According to PBE, AgNaCs2F6 in I4/mmm has a cell volume V of 380.9 Å³ and a number of formula units Z of 2.
According to LDA, As in Pm-3m has a cell volume V (1 atom) of 19.27 Å³.
At the r2SCAN level, Cu2SrSiS4 in I-42m shows a unit-cell volume of 315.8 Å³ and a number of atoms in the cell of 16.
According to B3LYP, MgB2S4 in I4/m has a unit cell volume of 259.4 Å³ and a number of formula units Z of 2.